Calculated properties

We ran r2SCAN with HSE06 band edges on the Si vacancy in beta-FeSi2 (Wyckoff position 16g (0.13, 0.23, 0.45)) (remark: further charges may be stable) and found that its number of unpaired electrons in the 0 charge state is 0.00, its number of unpaired electrons in the -1 charge state is 1, its number of unpaired electrons in the -2 charge state is 2, its number of unpaired electrons in the -3 charge state is 1 and its number of unpaired electrons in the -4 charge state is 0.00.

When a C-on-As substitution in Rb2Mg5As4 (space group Cmcm) (Wyckoff position 8g (0.16, 0.75, 0.25)) is calculated with r2SCAN+rVV10 with HSE06 band edges (remark: further charges may be stable), the number of unpaired electrons in the 0 charge state is 1 and the number of unpaired electrons in the -1 charge state is 0.00.

We ran r2SCAN with HSE06 band edges on Ca on the Al site in Ca2Al2O5 (space group Ima2) (Wyckoff position 4a (0, 0, 0.49)) (remark: further charges may be stable) and found that its number of unpaired electrons in the 0 charge state is 1 and its number of unpaired electrons in the -1 charge state is 0.00.

We ran r2SCAN with HSE06 band edges on a Sc-on-Mg substitution in Li2MgBr4 (space group Cmmm) and found that its number of unpaired electrons in the +1 charge state is 0.00 and its number of unpaired electrons in the 0 charge state is 1.

When S vacancy in ZnGa2S4 (space group P-42m) is calculated with r2SCAN with HSE06 band edges, the number of unpaired electrons in the +2 charge state is 0.00, the number of unpaired electrons in the 0 charge state is 0.00, the number of unpaired electrons in the -1 charge state is 1 and the number of unpaired electrons in the -2 charge state is 0.00.

When an Al-on-Sn substitution in Ruddlesden-Popper Ba2SnO4 (space group I4/mmm) is calculated with r2SCAN with HSE06 band edges (remark: further charges may be stable), the number of unpaired electrons in the 0 charge state is 1 and the number of unpaired electrons in the -1 charge state is 0.00.

When Rh vacancy in O3-NaRhO2 (space group R-3m) is calculated with r2SCAN with HSE06 band edges, the number of unpaired electrons in the 0 charge state is 3, the number of unpaired electrons in the -1 charge state is 2, the number of unpaired electrons in the -2 charge state is 1 and the number of unpaired electrons in the -3 charge state is 0.00.

When a K-on-Ba substitution in BaGa2Se4 (space group Cccm) is calculated with r2SCAN+rVV10 with HSE06 band edges (remark: further charges may be stable), the number of unpaired electrons in the 0 charge state is 1 and the number of unpaired electrons in the -1 charge state is 0.00.

When Nb on Sn's site in BiSnSbO6 (space group P312) is calculated with r2SCAN with HSE06 band edges (remark: further charges may be stable), the number of unpaired electrons in the +1 charge state is 0.00, the number of unpaired electrons in the 0 charge state is 1 and the number of unpaired electrons in the -1 charge state is 0.00.

When a La-on-Bi substitution in α-Bi2O2(SeO3) (Wyckoff 8d, x = 0.11, y = 0.09, z = 0.47) is calculated with r2SCAN+rVV10 with HSE06 band edges (remark: Its formation energy is below zero at every Fermi level, so either the crystal takes up this defect in bulk, or a competing phase that would limit it isn't listed), the number of unpaired electrons in the +3 charge state is 1, the number of unpaired electrons in the +2 charge state is 0.00 and the number of unpaired electrons in the 0 charge state is 0.00.

We ran r2SCAN with HSE06 band edges on Yb on In's site in InNbO4 (space group P2/c) and found that its number of unpaired electrons in the 0 charge state is 1 and its number of unpaired electrons in the -1 charge state is 0.00.

When O vacancy in Ba3Zr2O7 (space group I4/mmm) (site 2b at 0 0 0.5) is calculated with r2SCAN with HSE06 band edges (remark: further charges may be stable), the number of unpaired electrons in the +2 charge state is 0.00, the number of unpaired electrons in the +1 charge state is 1 and the number of unpaired electrons in the 0 charge state is 0.00.

When an As-on-Al substitution in wurtzite AlN is calculated with r2SCAN with HSE06 band edges, the number of unpaired electrons in the +2 charge state is 0.00, the number of unpaired electrons in the 0 charge state is 0.00, the number of unpaired electrons in the -1 charge state is 1 and the number of unpaired electrons in the -2 charge state is 0.00.

We ran r2SCAN with HSE06 band edges on a N self-interstitial in Ge2ON2 (space group Cmc2_1) (remark: further charges may be stable) and found that its number of unpaired electrons in the +3 charge state is 0.00, its number of unpaired electrons in the +1 charge state is 0.00, its number of unpaired electrons in the 0 charge state is 1, its number of unpaired electrons in the -1 charge state is 0.00 and its number of unpaired electrons in the -3 charge state is 0.00.